Computed values

ordered ZrSe1.25S0.75 (Pm, monoclinic) / rVV10 / unit cell volume (12 atoms): 304.5 Å³
ordered AlSe0.5S0.5 (P2_1/m, monoclinic) / LDA / cell volume: 179.6 Å³ / number of atoms in the cell: 8
Hf2Zr2N3 (C2/m) / r2SCAN+rVV10 / unit cell volume (Z = 2): 188.2 Å³
Cu2 Li2 O3 (Immm, orthorhombic) / HSE06 / unit cell volume (14 atoms): 152.3 Å³ / volume per atom: 10.88 Å³